Simulation summary

With DFT-PBE, we obtain for Ba2NH (barium hydride nitride) (R-3m, No. 166) a volume of the conventional unit cell (hexagonal axes, 12 atoms) of 290.9 Å³ and a volume per atom of 24.24 Å³.
With DFT (r2SCAN), we obtain for C21Sc17Ta4Ti4 (P-1, No. 2) a conventional cell volume (46 atoms) of 610.4 Å³.
With DFT-PBE, we obtain for CrCs4S4 (R3c, No. 161) a cell volume (hexagonal axes, 54 atoms) of 2289 Å³ and a volume per atom of 42.39 Å³.
With DFT (r2SCAN), we obtain for O5Sr2Y2 (P4/mmm, No. 123) a cell volume V (9 atoms) of 151.8 Å³ and a volume per atom of 16.86 Å³.
Calculations on Ag2LaYS4 (I-4m2) with DFT (r2SCAN) yield a unit cell volume (16 atoms) of 374.5 Å³.
Calculations on L12 Fe3Pt (Pm-3m, No. 221) with DFT-PBEsol yield a unit cell volume (4 atoms) of 49.32 Å³ and a volume per atom of 12.33 Å³.
With DFT-PBEsol, we obtain for Al2As3In2Sb (Cm, No. 8) a conventional cell volume of 428.9 Å³ and a number of formula units Z of 2.
Calculations on ordered SnS1.75Se0.25 (Cm, No. 8) with PBE+D3(BJ) yield a conventional cell volume of 550.4 Å³, a number of atoms in the cell of 24 and a volume per atom of 22.93 Å³.